DFT-r2SCAN gives Sm2Ir2Ga [Immm] (remark: 4f moments left out) a total magnetic moment of 0.00 μB per formula unit.
DFT-r2SCAN gives CaMn3Cu2 [P6/mmm] a total magnetic moment of 3.51 μB per formula unit.
HISS gives L12 Ni3Fe [#221] a magnetic moment of 6.09 μB/formula unit.
DFT (LDA) predicts that Sr3Fe2O5Br2 [#139] (remark: not the ground state) has a magnetic moment per formula unit of 7.59 μB.
vdW-DF-cx gives LiH4BO4 [#5] a net magnetic moment of 0.00 μB per formula unit.
DFT-PBE predicts that Ta2Os4IrPt [#139] has a net moment of 0.00 μB/formula unit.
rev-vdW-DF2 gives LiAu2 [R-3m] a total spin moment of 0.00 μB/formula unit.
DFT-HSE06 predicts that Mn2Fe5Pd3 [#10] (remark: another spin order may be lower) has a net moment of 25.43 μB/formula unit.
DFT-PBEsol predicts that Fe4Co8Ga3Si [#221] has a net magnetic moment of 20.65 μB/formula unit.
DFT-r2SCAN predicts that CuIn3Se5 [#1] has a magnetic moment of 0.00 μB per formula unit.
DFT-r2SCAN gives Rh2BeAl [#4] a magnetic moment of 0.00 μB per formula unit.
WC predicts that Ti3Pd2PtIn3 [P-62m] (remark: another spin order may be lower) has a magnetic moment of 1.29 μB/formula unit.